copper zinc tin sulfide Cu2ZnSnS4 (Ama2)
functional: DFT-r2SCAN
mean density of states in a window of roughly ±0.4 eV centred on E_F: 0.279 states/eV per atom
configurational energy (I-42m ordering taken as zero): 89.63 meV atom⁻¹

titanium nickel silicide TiNi3Si8 (R-3m)
functional: DFT-HSE06
mean density of states in a window of roughly ±0.4 eV centred on E_F: 0.295 states/eV per atom